First-principles data

r²SCAN predicts that ScRuPtAl (Pmmm) has an absorption of a small sphere in water (400 to 700 nm) of 15 μm²/μm³ and an absorption of a small sphere in water (700 to 1350 nm) of 4.1 μm²/μm³.
r²SCAN predicts that Mg₃Al₁₃ (No. 38) has an absorption of a small sphere in water (400 to 700 nm) of 3.4 μm²/μm³ and an absorption of a small sphere in water (700 to 1350 nm) of 1.2 μm²/μm³.
r²SCAN predicts that Hf₂Se₃ (No. 15) has an absorption of a small sphere in water (400 to 700 nm) of 21 μm²/μm³ and an absorption of a small sphere in water (700 to 1350 nm) of 12 μm²/μm³.
r²SCAN predicts that PdPt5 (Cmmm) has an absorption of a small sphere in water (400 to 700 nm) of 11 μm²/μm³ and an absorption of a small sphere in water (700 to 1350 nm) of 1.4 μm²/μm³.
r²SCAN predicts that PtPb2 (I4/mcm) has an absorption of a small sphere in water (400 to 700 nm) of 12 μm²/μm³ and an absorption of a small sphere in water (700 to 1350 nm) of 3.5 μm²/μm³.
r²SCAN predicts that Hf₂TiAg (No. 123) has an absorption of a small sphere in water (400 to 700 nm) of 16 μm²/μm³ and an absorption of a small sphere in water (700 to 1350 nm) of 3.4 μm²/μm³.
r²SCAN gives YFeAl₂ (No. 63) an absorption of a small sphere in water (400 to 700 nm) of 16 μm²/μm³ and an absorption of a small sphere in water (700 to 1350 nm) of 4.7 μm²/μm³.
r²SCAN gives CaRu₂Si₂ (No. 70) an absorption of a small sphere in water (400 to 700 nm) of 15 μm²/μm³ and an absorption of a small sphere in water (700 to 1350 nm) of 6.8 μm²/μm³.
r2SCAN+rVV10 gives Sr₃La₃MgTe₈ (No. 166) an absorption of a small sphere in water (400 to 700 nm) of 3.0 μm²/μm³ and an absorption of a small sphere in water (700 to 1350 nm) of 2.0 μm²/μm³.
r²SCAN predicts that TbCo₄B (No. 191) has an absorption of a small sphere in water (400 to 700 nm) of 15 μm²/μm³ and an absorption of a small sphere in water (700 to 1350 nm) of 4.2 μm²/μm³.
r²SCAN predicts that MgCo6Ge6 (P6/mmm) has an absorption of a small sphere in water (400 to 700 nm) of 14 μm²/μm³ and an absorption of a small sphere in water (700 to 1350 nm) of 4.6 μm²/μm³.
r²SCAN gives CoIrSi (No. 129) an absorption of a small sphere in water (400 to 700 nm) of 11 μm²/μm³ and an absorption of a small sphere in water (700 to 1350 nm) of 3.7 μm²/μm³.
r²SCAN gives PuNi₅ (No. 191) an absorption of a small sphere in water (400 to 700 nm) of 14 μm²/μm³ and an absorption of a small sphere in water (700 to 1350 nm) of 3.9 μm²/μm³.
r²SCAN gives SrZnAl (No. 12) an absorption of a small sphere in water (400 to 700 nm) of 17 μm²/μm³ and an absorption of a small sphere in water (700 to 1350 nm) of 5.2 μm²/μm³.
r2SCAN+rVV10 gives Ta₂WS₆ (No. 12) an absorption of a small sphere in water (400 to 700 nm) of 15 μm²/μm³ and an absorption of a small sphere in water (700 to 1350 nm) of 5.0 μm²/μm³.
r²SCAN gives Pd₃Au₂Zn₄ (No. 12) an absorption of a small sphere in water (400 to 700 nm) of 31 μm²/μm³ and an absorption of a small sphere in water (700 to 1350 nm) of 2.7 μm²/μm³.
r²SCAN predicts that La₂RhCuAu (No. 11) has an absorption of a small sphere in water (400 to 700 nm) of 16 μm²/μm³ and an absorption of a small sphere in water (700 to 1350 nm) of 6.0 μm²/μm³.
r²SCAN gives Hf₃Pd₁₂Zn (No. 123) an absorption of a small sphere in water (400 to 700 nm) of 8.0 μm²/μm³ and an absorption of a small sphere in water (700 to 1350 nm) of 3.0 μm²/μm³.
r²SCAN gives SrZrTiIr₂ (No. 119) an absorption of a small sphere in water (400 to 700 nm) of 14 μm²/μm³ and an absorption of a small sphere in water (700 to 1350 nm) of 6.9 μm²/μm³.
r²SCAN gives Pd₆Ag₅Al (No. 65) an absorption of a small sphere in water (400 to 700 nm) of 22 μm²/μm³ and an absorption of a small sphere in water (700 to 1350 nm) of 5.1 μm²/μm³.
r²SCAN gives Y3Au4Ge2Si2 (Immm) an absorption of a small sphere in water (400 to 700 nm) of 11 μm²/μm³ and an absorption of a small sphere in water (700 to 1350 nm) of 4.9 μm²/μm³.
r²SCAN predicts that Pd₂Pt₃Cu₂ (No. 12) has an absorption of a small sphere in water (400 to 700 nm) of 15 μm²/μm³ and an absorption of a small sphere in water (700 to 1350 nm) of 2.6 μm²/μm³.
r²SCAN gives ScHfCo2Al4 (Amm2) an absorption of a small sphere in water (400 to 700 nm) of 16 μm²/μm³ and an absorption of a small sphere in water (700 to 1350 nm) of 5.4 μm²/μm³.
r²SCAN gives TmAgPb (No. 189) an absorption of a small sphere in water (400 to 700 nm) of 11 μm²/μm³ and an absorption of a small sphere in water (700 to 1350 nm) of 3.6 μm²/μm³.
r²SCAN gives Zr5Cu4Al (P4/mmm) an absorption of a small sphere in water (400 to 700 nm) of 18 μm²/μm³ and an absorption of a small sphere in water (700 to 1350 nm) of 5.7 μm²/μm³.
r2SCAN+rVV10 gives CuTa₂S₄ (No. 156) an absorption of a small sphere in water (400 to 700 nm) of 5.9 μm²/μm³ and an absorption of a small sphere in water (700 to 1350 nm) of 2.8 μm²/μm³.
r²SCAN gives Hf2Cu2Be15 (R-3m) an absorption of a small sphere in water (400 to 700 nm) of 18 μm²/μm³ and an absorption of a small sphere in water (700 to 1350 nm) of 5.5 μm²/μm³.
r²SCAN gives MgPdIn (No. 107) an absorption of a small sphere in water (400 to 700 nm) of 17 μm²/μm³ and an absorption of a small sphere in water (700 to 1350 nm) of 5.4 μm²/μm³.
r²SCAN gives YCu₄Sn (No. 216) an absorption of a small sphere in water (400 to 700 nm) of 13 μm²/μm³ and an absorption of a small sphere in water (700 to 1350 nm) of 3.2 μm²/μm³.